DFT results

## Fd-3m Si(110) on Fd-3m Ge(110), fit 3
HSE results
valence band discontinuity ΔEv (positive if higher in Si): -0.90 eV
measured: the interface of Ge with Si: valence band offset = 0.17 eV (in size, disordered overlayer deposited at room temperature, same for both growth sequences)

## Cu₂MgSiSe₄ (010) [Pmn2₁]/Sr₂TiO₄ (110) [I4/mmm] heterojunction
r²SCAN+rVV10 with HSE06 band edges results
valence band discontinuity ΔEv (positive if higher in Cu₂MgSiSe₄): 1.56 eV
conduction band discontinuity ΔEc (positive if higher in Cu₂MgSiSe₄): 0.14 eV

## KMgH₃ (110) [Pm3̄m]/MoS₂ (0001) [P6₃/mmc] heterojunction
r²SCAN+rVV10 with HSE06 band edges results
valence band discontinuity ΔEv (positive if higher in KMgH₃): -0.328 eV
conduction band discontinuity ΔEc (positive if higher in KMgH₃): 1.84 eV

## NiO (100) [Fm3̄m]/PbS (100) [Fm3̄m] heterojunction
r²SCAN+rVV10 with HSE06 band edges results
valence band discontinuity ΔEv (positive if higher in NiO): -0.93 eV